Formula & Symmetry & Theory & Result \\
\hline
Tb$_5$O$_4$(SeO$_3$)$_2$Cl$_3$ & C2/m, No. 12 & r²SCAN & mean Tb Bader volume 14.1 Å3; mean Se Bader volume 14.7 Å3; mean Cl Bader volume 30.3 Å3; mean O Bader volume 13.5 Å3 \\
AgZn$_4$Ga$_5$ & C2/m, No. 12 & r²SCAN & mean Ag Bader volume 19.2 Å3; mean Zn Bader volume 14.8 Å3; mean Ga Bader volume 18.4 Å3 \\
TlAsI4 & C2/c & r2SCAN+rVV10 & mean Tl Bader volume 34.1 Å3; mean As Bader volume 18.6 Å3; mean I Bader volume 46.0 Å3 \\
RaNiCm2O5 & Immm & r2SCAN+U & mean Ra Bader volume 26.2 Å3; mean Ni Bader volume 8.8 Å3; average QTAIM atomic volume of Cm 17.0 Å3; mean O Bader volume 13.0 Å3 \\
LaMg$_2$Rh$_2$ & I4/mmm, No. 139 & r²SCAN & mean La Bader volume 22.4 Å3; mean Mg Bader volume 6.7 Å3; mean Rh Bader volume 33.1 Å3 \\
Cs$_2$GeOS$_2$ & C2/m, No. 12 & r2SCAN+rVV10 & mean Cs Bader volume 38.7 Å3; mean Ge Bader volume 11.4 Å3; mean O Bader volume 19.1 Å3; mean S Bader volume 37.1 Å3 \\
Zr$_9$Pd$_{11}$ & I4/m, No. 87 & r²SCAN & mean Zr Bader volume 14.0 Å3; mean Pd Bader volume 22.0 Å3 \\
YBiTe & I4/mmm, No. 139 & r2SCAN+rVV10 & mean Y Bader volume 17.0 Å3; mean Bi Bader volume 32.8 Å3; mean Te Bader volume 39.2 Å3 \\
BaCoSi$_2$ & Pmmn, No. 59 & r²SCAN & mean Ba Bader volume 27.6 Å3; mean Co Bader volume 16.8 Å3; mean Si Bader volume 18.2 Å3 \\
Zn$_4$Ta$_2$O$_9$ & Pbcn, No. 60 & r²SCAN & mean Zn Bader volume 8.8 Å3; mean Ta Bader volume 9.4 Å3; mean O Bader volume 12.3 Å3 \\
AgMgRhF$_6$ & P$\bar{3}$1c, No. 163 & r²SCAN & mean Ag Bader volume 20.1 Å3; mean Mg Bader volume 4.5 Å3; mean Rh Bader volume 12.2 Å3; mean F Bader volume 14.5 Å3 \\
RbAuF4 & I4/mcm & r²SCAN & mean Rb Bader volume 25.4 Å3; mean Au Bader volume 19.0 Å3; mean F Bader volume 16.4 Å3 \\
BaTh2NpN5 & Immm & r²SCAN & mean Ba Bader volume 26.1 Å3; mean Th Bader volume 19.8 Å3; mean Np Bader volume 15.1 Å3; mean N Bader volume 15.5 Å3 \\
Rb$_3$FeS$_3$ & Cmce, No. 64 & r2SCAN+rVV10 & mean Rb Bader volume 28.9 Å3; mean Fe Bader volume 11.5 Å3; mean S Bader volume 36.8 Å3 \\
Ca$_3$HgI$_8$ & R$\bar{3}$m, No. 166 & r2SCAN+rVV10 & mean Ca Bader volume 14.4 Å3; mean Hg Bader volume 23.3 Å3; mean I Bader volume 50.3 Å3 \\
KYTeSe & R3m & r2SCAN+rVV10 & mean K Bader volume 21.7 Å3; mean Y Bader volume 16.0 Å3; mean Te Bader volume 47.9 Å3; mean Se Bader volume 40.9 Å3 \\
VAl$_5$ & P6$_3$22, No. 182 & r²SCAN & mean V Bader volume 14.0 Å3; mean Al Bader volume 15.3 Å3 \\
In$_5$GaBi & P4/mmm, No. 123 & r²SCAN & mean In Bader volume 26.9 Å3; mean Ga Bader volume 22.1 Å3; mean Bi Bader volume 32.1 Å3 \\
ordered Hf$_{0.75}$Zr$_{0.25}$Pd$_3$ & P4/mmm, No. 123 & r²SCAN & mean Hf Bader volume 12.4 Å3; mean Zr Bader volume 12.4 Å3; mean Pd Bader volume 17.0 Å3 \\
HfZrZn$_3$ & Cmcm, No. 63 & r²SCAN & mean Hf Bader volume 17.4 Å3; mean Zr Bader volume 15.8 Å3; mean Zn Bader volume 18.1 Å3 \\
Ni$_6$GaB$_2$ & Immm, No. 71 & r²SCAN & mean Ni Bader volume 10.3 Å3; mean Ga Bader volume 10.7 Å3; mean B Bader volume 6.9 Å3 \\
Ti$_3$NbIn$_2$N$_2$ & P3m1, No. 156 & r²SCAN & mean Ti Bader volume 10.3 Å3; mean Nb Bader volume 15.0 Å3; mean In Bader volume 23.9 Å3; mean N Bader volume 11.4 Å3 \\
Li$_2$SrSnBr$_6$ & C2/c, No. 15 & r2SCAN+rVV10 & mean Li Bader volume 3.9 Å3; mean Sr Bader volume 19.5 Å3; mean Sn Bader volume 24.3 Å3; mean Br Bader volume 43.3 Å3 \\
Ba$_2$InZrSe$_5$ & Cmc2$_1$, No. 36 & r2SCAN+rVV10 & mean Ba Bader volume 26.7 Å3; mean In Bader volume 20.1 Å3; mean Zr Bader volume 16.0 Å3; mean Se Bader volume 33.9 Å3 \\
Ba(XeF2)5(AsF6)2 & Fmmm & r²SCAN & mean Ba Bader volume 23.1 Å3; mean As Bader volume 5.0 Å3; mean Xe Bader volume 33.8 Å3; mean F Bader volume 15.4 Å3 \\
ScMnPt$_2$ & Pmmm, No. 47 & r²SCAN & mean Sc Bader volume 9.6 Å3; mean Mn Bader volume 11.0 Å3; mean Pt Bader volume 22.3 Å3 \\
SrZn$_2$AlSn & I4mm, No. 107 & r²SCAN & mean Sr Bader volume 19.9 Å3; mean Zn Bader volume 21.4 Å3; mean Al Bader volume 16.3 Å3; mean Sn Bader volume 33.7 Å3 \\
C$_{12}$H$_{10}$Dy$_2$O$_{16}$ & P$\bar{1}$, No. 2 & r2SCAN+rVV10 & mean Dy Bader volume 12.9 Å3; mean H Bader volume 2.6 Å3; mean C Bader volume 7.5 Å3; mean O Bader volume 15.2 Å3 \\
RbYSe$_2$ & R$\bar{3}$m, No. 166 & r2SCAN+rVV10 & mean Rb Bader volume 28.0 Å3; mean Y Bader volume 15.4 Å3; mean Se Bader volume 38.6 Å3 \\
NiPt$_{12}$In$_3$ & P4/mmm, No. 123 & r²SCAN & mean Ni Bader volume 10.0 Å3; mean Pt Bader volume 17.0 Å3; mean In Bader volume 12.7 Å3 \\
Ag$_3$In & I4/mmm, No. 139 & r²SCAN & mean Ag Bader volume 18.3 Å3; mean In Bader volume 18.4 Å3 \\
NbSiSb & P4/nmm, No. 129 & r²SCAN & mean Nb Bader volume 14.8 Å3; mean Si Bader volume 16.5 Å3; mean Sb Bader volume 23.6 Å3 \\